DFT results

crystal; space group; system; theory; remark; result
rutile TiO2; P42/mnm; Co on Ti's site; r2SCAN with HSE06 band edges; -; emission linewidth at 300 K for electron capture by the 0 charge state 0.52 eV
Nb6Mn5Ru; Immm, orthorhombic; -; DFT (r2SCAN); -; "Nb 4d PDOS at EF (states/eV/Nb atom) 0.25; Mn 3d PDOS at EF (states/eV/Mn atom) 0.32; Ru 4d PDOS at EF (states/eV/Ru atom) 0.23"
Cu7Ag; C2/m, monoclinic; -; DFT (r2SCAN); -; "stiffness matrix element C44 82.5 GPa; stiffness matrix element C55 44.6 GPa; stiffness matrix element C66 75.2 GPa; stiffness matrix element C15 -22.8 GPa; stiffness matrix element C25 -2.0 GPa; stiffness matrix element C35 22.6 GPa"
Si2BAs; I-42d; (101) surface, ending in As over Si, from the bulk band edges; DFT (r2SCAN); -; surface ionization energy 5.25 eV
Sn3Sb4; P-43m; -; r2SCAN+rVV10 shifted to the HSE06 gap; -; "direct absorption coefficient at 589 nm 53 per μm; limiting efficiency of a 0.5-micrometre-thick solar cell based on the direct absorption spectrum 5.7 %"
InSbTe2; P21/m, monoclinic; 2D slab, 2 layers; r2SCAN+rVV10; -; cleavage energy 0.51 J/m²
Cs2ZnCdAs2; P-4m2; -; M06-SX; -; computed band gap 0.61 eV
Mg2Ni10AsP3; C2, monoclinic; -; DFT (r2SCAN); -; "near-Fermi-level density of states (DOS, window half-width ≈ 0.4 eV) 0.555 states/eV per atom; MgNi5P2–MgNi5As2 mixing energy (Immm endmembers as reference) 3.513 meV atom⁻¹"
Cs3Au3P2; R-3m, rhombohedral; -; r2SCAN+rVV10; -; compression modulus 25 GPa
Cs2GeF6; Fm-3m, cubic; -; DFT (r2SCAN); -; "B/G 2.70; speed of longitudinal sound waves 2.59 km s⁻¹; speed of sound (transverse waves) 1.29 km s⁻¹; Debye velocity 1.45 km s⁻¹; Debye temp. 158 K; minimum lattice thermal conductivity 0.39 W/mK"
Cs2Pa3OsO12; R-3m, rhombohedral; -; hybrid DFT (HSE06); -; computed direct band gap 1.22 eV
HgBeTe2; I-42d, tetragonal; -; r2SCAN shifted to the HSE06 gap + spin-orbit coupling; -; "computed absorption onset energy minus bandgap 0.20 eV; direct optical absorption onset E_onset at 10 μm⁻¹ 2.50 eV; direct absorption coefficient at 589 nm 3.1 per μm; limiting efficiency of a 0.5-micrometre-thick solar cell based on the direct absorption spectrum 25.4 %"
HfZrMo4O16; C2; -1% biaxial strain in the (001) plane; DFT-PBEsol; -; mean atomic volume 12.6 A^3/atom
SrIn2P2; P63/mmc, hexagonal; -; HSE06 + spin-orbit coupling; -; "S_undoped(600 K) with DOS scattering -608 uV/K; S_undoped(900 K) with DOS scattering -209 uV/K"
Y2Ir2Sn; C2/c, monoclinic; -; DFT (r2SCAN); -; ρ × λ (worst axis) 29.3 ×10⁻¹⁶ Ω m²
HfRuIrAl; F-43m, cubic; -; DFT (r2SCAN); -; "average volume of hafnium atoms by Bader partitioning 11.4 Å^3; average volume of ruthenium atoms by Bader partitioning 19.6 Å^3; average volume of iridium atoms by Bader partitioning 24.0 Å^3; average volume of aluminum atoms by Bader partitioning 5.9 Å^3"
Hf2CSn; R3m; -; optPBE-vdW; -; near-Fermi-level density of states (DOS, window half-width ≈ 0.4 eV) 0.341 states/eV per atom
LaMgNiCd; Cmc21, orthorhombic; -; DFT (r2SCAN); -; "average volume of lanthanum atoms by Bader partitioning 24.8 Å^3; average volume of magnesium atoms by Bader partitioning 8.4 Å^3; average volume of nickel atoms by Bader partitioning 24.3 Å^3; average volume of cadmium atoms by Bader partitioning 29.6 Å^3"
Y4Mg3Zn; P4/mmm; -; DFT (r2SCAN); -; electronic density of states at the Fermi level N(EF) 0.83 per eV per atom
BeAs2; P21/c, monoclinic; free carriers (electrons); r2SCAN + spin-orbit coupling; The undoped crystal's own electrons and holes change the coefficient by 10 μV/K or more up to 10¹⁸ per cm³ at 900 K, and the second set's often at heavier doping and lower temperature too. Those values hang on the gap, and on giving electrons and holes the same relaxation time. r2SCAN usually makes a gap too narrow. HSE06 gives these bands a gap of 1.40 eV; "thermopower S with 1e+18 carriers/cm³ at 300 K -558 uV/K; thermopower S with 1e+19 carriers/cm³ at 300 K -361 uV/K; thermopower S with 1e+20 carriers/cm³ at 300 K -176 uV/K; thermopower S with 1e+21 carriers/cm³ at 300 K -33 uV/K"
Ti2V2O7; P1, triclinic; -; r2SCAN+U and HSE06; -; "longitudinal piezoelectric e constant maximised over direction 0.46 C/m²; maximum longitudinal piezoelectric strain coefficient 2.8 pC/N; maximum piezoelectric strain constant in shear 11.3 pC/N; magnitude of the hydrostatic piezoelectric coefficient dh 4.9 pC/N; largest longitudinal open-circuit electric field per unit uniaxial stress 33.9 mV m/N; square of the maximum thickness-mode electromechanical coupling factor 0.4 %"
CaGeO3; P-1; N on O's site, site 2i at 0.2 0.98 0.38; r2SCAN with HSE06 band edges; further charges may be stable; "N_unpaired (q = 0) 1; N_unpaired (q = -1) 0.00"
Mg3Rh3Bi; R-3m, rhombohedral; -; hybrid DFT (HSE06); -; computed E_gap with SO coupling 0.00 eV
Ba4BiSbO; Cmcm; -; r2SCAN+rVV10; -; "abs(CQ) for Sb 66.1 MHz; highest NQR transition frequency for Sb 18.2 MHz; principal component of the electric field gradient at the oxygen site 4.59 ×10²¹ V/m²; ηQ(O) 0.00; abs(CQ) for O 2.84 MHz; highest NQR transition frequency for O 0.852 MHz"
Sr2Pt5B4; C2/m; -; DFT (r2SCAN); -; "average Bader charge of Sr 1.46 e; average Bader charge of Pt -0.56 e; average Bader charge of B -0.03 e"
Rb4TlZn3F12; Im-3m, cubic; -; hybrid DFT (HSE06); -; computed band gap 1.41 eV
Lu3BC3; Cmcm; -; DFT (r2SCAN); -; "ħω_p 2.1 eV; RMS Fermi speed 0.46 ×10⁶ m/s; logarithmic average phonon frequency ω_log 32 meV; α²F(ω)/ω-weighted RMS phonon energy 46 meV; EPC constant λ × second moment of the phonon energy ⟨ω²⟩ 430 meV²; energy below which phonons contribute 50% of the EPC constant λ 40 meV"
TiNiRhAl; F-43m; -; DFT (r2SCAN); -; total magnetic moment per atom 0.00 μB/atom
Pt6In8Si; R-3, rhombohedral; -; PET-MAD-S 1.6 (machine-learned potential); -; mean atomic volume 19.5 A^3/atom
C12H10Br2N2; P21/c, monoclinic; -; r2SCAN+rVV10; -; "abs(CQ) for Br 528 MHz; highest NQR transition frequency for Br 264 MHz"
Ba3Si2B6O16; P-1; O vacancy, site 2i at 0.37 0.95 0.2; r2SCAN with HSE06 band edges; further charges may be stable; "transition level ε(2+/0) measured from the VBM 3.48 eV; transition level ε(2+/0) measured down from the CBM 3.89 eV"
MgFePdPt; Pmmm, orthorhombic; 1 + 1 superlattice; TPSS; -; total magnetic moment per atom 0.90 μB/atom